| Compound | Symmetry | Case | Functional | Remark | Orientationally averaged effective hole mass (harmonic average) [m_e] |
|---|---|---|---|---|---|
| α-B2O3 | P3_121 | +1.5% uniaxial deformation along [0001] | GLLB-SC | doubtful | 3.883 |
| monoclinic C5FeO5 | C2/c | (100) plane strained biaxially by +2.4% | rVV10 | doubtful | 6.226 |
| monoclinic ScLaY2S6 | C2/m | - | r²SCAN | - | 0.522 |
| tetragonal ordered Cs0.5Na0.5ZnP | P4mm | - | mTASK | - | 0.546 |
| tetragonal VNa2KO4 | I-42m | - | PBEsol | doubtful | 3.538 |
| Mg2Cd3ZnTe6 | C222 | - | LDA | - | 0.231 |
| orthorhombic PbGe3O8 | Cmmm | - | PBEsol | doubtful: the gap is so narrow that the bands may be inverted | 1.437 |
| iodide of Millon's base (Hg2NI) | - | keeping the Hg2NBr lattice | PBEsol | - | 0.521 |